Computed values

diamond cubic Si [Fd-3m], In on Si's site next to Te on Si's site
functional: DFT-r2SCAN
lowest energy found relative to the nearest pair (charge +1, 3.85 Å apart): 0.74 eV
lowest energy found relative to the nearest pair (charge +1, 4.52 Å apart): 0.78 eV
lowest energy found relative to the nearest pair (charge +1, 5.45 Å apart): 0.89 eV

α-alumina, calcium incorporated on the aluminum sublattice paired with calcium incorporated on the aluminum sublattice
functional: DFT-r2SCAN
lowest energy found relative to the nearest pair (charge -2, 3.85 Å apart): -0.07 eV